DFT results

We ran r²SCAN+U on BiCoO6Ru (P312, no. 149) and found that its V_zz at the O nucleus is -7.74 ×10²¹ V/m², its oxygen electric field gradient (EFG) asymmetry parameter is 0.54, its O quadrupolar coupling magnitude is 4.79 MHz and its maximum oxygen nuclear quadrupole resonance (NQR) frequency is 1.37 MHz.
We ran r²SCAN+rVV10 on P63/mmc Ti(0001) on Fm-3m Cu(111) and found that its work of separation is 4.08 J m-2, its shortest interatomic distance across the interface is 2.43 Å and its ΔΦ (Ti relative to Cu) is -0.217 eV.